Calculated properties

## monoclinic Bi₄O₃(BO₃)₂ (P2₁/c)
r²SCAN results
unit cell volume: 819.0 Å³
number of formula units Z: 4

## LiCu3H4 (Pnma)
HSE results
unit cell volume (32 atoms): 281.9 Å³

## tetragonal Rb₂SCl₄ (I4/mmm)
HSE results
unit cell volume (Z = 2): 473.1 Å³
volume per atom: 33.80 Å³

## monoclinic AcAlN₂ (P2₁/c)
r²SCAN results
unit cell volume: 250.7 Å³
number of formula units Z: 4

## NaCuI6 (P-1)
GGA-PBEsol results
unit cell volume: 311.8 Å³
number of atoms in the cell: 8
volume per atom: 38.97 Å³

## SiC (Imm2)
Tersoff (force field) results
remark: doubtful: it relaxed to a cell whose proportions differ from the given one's by over 8%
unit cell volume: 208.4 Å³
number of atoms in the cell: 20

## ZnTe (F-43m)
GGA-PBEsol results
unit cell volume: 223.1 Å³
number of atoms in the cell: 8
volume per atom: 27.88 Å³

## β′-MgAg
r²SCAN results
unit cell volume: 36.06 Å³
number of formula units Z: 1
volume per atom: 18.03 Å³

## rhombohedral MoW₂B₆ (R3̄m)
r²SCAN results
unit cell volume (hexagonal axes, Z = 3): 236.3 Å³
volume per atom: 8.751 Å³

## cubic Hf₆Rh₇Ga₁₆ (Fm3̄m)
r²SCAN results
unit cell volume: 1837 Å³
number of formula units Z: 4

## Ti2Pb (Cmcm)
HSE results
remark: doubtful: it relaxed to a cell whose proportions differ from the given one's by over 8%
unit cell volume: 226.5 Å³
number of atoms in the cell: 12

## cubic HoNiSb (F4̄3m)
r²SCAN results
unit cell volume (12 atoms): 248.5 Å³

## rhombohedral In₆AlP₅Sb₂ (R3m)
PET-OMAD-S (machine-learned potential) results
unit cell volume (hexagonal axes): 1134 Å³
number of formula units Z: 3

## V7Cr (I4/mmm)
HISS results
unit cell volume (16 atoms): 202.8 Å³

## Ca2Pd3SnGe4 (P-4m2)
r²SCAN results
unit cell volume: 197.4 Å³
number of formula units Z: 1
volume per atom: 19.74 Å³

## L12 NbCo₃ (Pm3̄m)
GGA-PBEsol results
unit cell volume: 46.18 Å³
number of atoms in the cell: 4
volume per atom: 11.54 Å³

## monoclinic Pd₅Se₄ (P2₁/c)
GGA-PBEsol results
unit cell volume: 328.3 Å³
number of formula units Z: 2

## triclinic Be₆P₃N (P1)
r²SCAN results
unit cell volume (Z = 4): 509.6 Å³

## monoclinic La₅NO₂S₄ (C2/m)
r²SCAN results
unit cell volume: 1063 Å³
number of formula units Z: 4

## monoclinic CdZnCl₄ (C2/m)
PBE+D3(BJ) results
unit cell volume: 278.6 Å³
number of formula units Z: 2

## K2AuBr5 (I4mm)
GGA-PBEsol results
unit cell volume: 515.8 Å³
number of formula units Z: 2

## monoclinic Au₄Ag₂Cd₃ (C2/m)
r²SCAN results
unit cell volume (18 atoms): 328.6 Å³
volume per atom: 18.26 Å³

## monoclinic CsAuO₂ (C2/m)
r²SCAN results
unit cell volume: 166.2 Å³
number of formula units Z: 2
volume per atom: 20.77 Å³

## monoclinic Hf₄Pt₃Au (Pm)
r²SCAN results
unit cell volume: 151.6 Å³
number of formula units Z: 1
volume per atom: 18.95 Å³

## orthorhombic RhCo₃Ag₂ (Amm2)
r²SCAN results
unit cell volume (12 atoms): 164.5 Å³

## CuRuSe4 (P21/c)
r²SCAN results
unit cell volume (12 atoms): 222.5 Å³

## orthorhombic V₃In (Cmcm)
PET-OMAD-S (machine-learned potential) results
remark: doubtful: it relaxed to a cell whose proportions differ from the given one's by over 8%
unit cell volume (16 atoms): 239.7 Å³
volume per atom: 14.98 Å³

## HgAl (P4/nmm)
r²SCAN results
unit cell volume (Z = 2): 78.84 Å³

## trigonal Mg₇Pd₂Zn (P3m1)
r²SCAN results
unit cell volume: 200.3 Å³
number of formula units Z: 1

## Cs5KCd2O4(NO3)2 (P-1)
r²SCAN results
unit cell volume (40 atoms): 844.8 Å³
volume per atom: 21.12 Å³

## trigonal GaGeSb (P3̄m1)
r2SCAN+rVV10 results
unit cell volume (Z = 2): 159.8 Å³

## orthorhombic GeC₂O₆ (C222)
GGA-PBE results
unit cell volume: 193.3 Å³
number of atoms in the cell: 18
volume per atom: 10.74 Å³